According to r2SCAN+rVV10, t-ZrO2 (101) on top of 1L MoS2 (remark: an idealized interface; this method failed its lab check) has a clamped-ion interfacial 1/C of 10.8 m²/F and a frozen-ion interfacial contribution to the equivalent oxide thickness of 3.7 Å.